According to strained cells' stresses (r2SCAN), CdSbP (space group P4₁22) (temperature: 600, bands: hse06, carriers: electrons, doping: 19) has a P-wave modulus (AMSET input) of 71 GPa. At the strained cells' stresses (r2SCAN) level, LuAsO₄ (space group I4₁/amd) shows a P-wave modulus (AMSET input) of 242 GPa. At the strained cells' stresses (r2SCAN) level, Al2CS (space group I-42d) shows a P-wave modulus (AMSET input) of 221 GPa. At the strained cells' stresses (r2SCAN+rVV10) level, Mg3CdSe4 (space group P-43m) shows a P-wave modulus (AMSET input) of 73 GPa. At the strained cells' stresses (r2SCAN+rVV10) level, AuAgAs₂Te₂ (space group P-1) shows a P-wave modulus (AMSET input) of 59 GPa.